DFT results

compound; space group; functional; result
LaRh₂Pt₃; Cmmm; PET-OMat-S (machine-learned potential); unit-cell volume (12 atoms) 221.2 Å³
TlHgF₆; P1̄; r2SCAN+rVV10; "volume of the conventional unit cell 120.3 Å³; number of atoms in the cell 8"
ordered MgI₀.₅Cl₁.₅; P3̄m1; r2SCAN+rVV10; "unit cell volume 311.3 Å³; number of atoms in the cell 12"
Pb₂ZrHfO₆; P4/mmm; SevenNet-0 (machine-learned potential); "cell volume V 146.3 Å³; number of formula units Z 1"